First-principles data

We ran r2SCAN meta-GGA on D024 ZrPd₃ in P6₃/mmc and found that its phonon-limited resistivity at 300 K is 15.0 μΩ cm. We ran r2SCAN meta-GGA on Ba(BF4)(PF6) in P-62m and found that its electrons per atom (filled shells, F 2p) is 5.6 and its band centre from the valence band top (filled shells, F 2p) is -2.07 eV. We ran MACE-MPA-0 (machine-learned potential) on Cu₂PdZn₃ in P4/mmm (remark: doubtful: the cell is unstable against strain in DFT) and found that its elastic constant C44 is 74.33 GPa and its Poisson's ratio (Hill average) is 0.370. We ran HSE06 hybrid DFT on (N₂H₆)(AsF₃)F₂ in Pnn2 and found that its calculated least direct gap is 7.26 eV.